KFeO2 (potassium iron oxide) (Pna2_1, #33)
functional: HSE06
band gap by HSE06: 4.72 eV

ZnS2O7 (P2_1, #4)
functional: GW (G₀W₀@r2SCAN)
computed band gap: 8.77 eV

TaTiMo intermetallic (P3m1, #156)
functional: EAM (force field)
remark: without LO-TO splitting
top optical phonon: 264 cm-1

β-Li3Sb, uniaxial ε_[110] = +1.6%, ε_⊥ = 0
functional: MACE-MPA-0 (machine-learned potential)
energy relative to the unstrained cell: 1.185 meV/atom
uniaxial stress, positive in tension: 1.325 GPa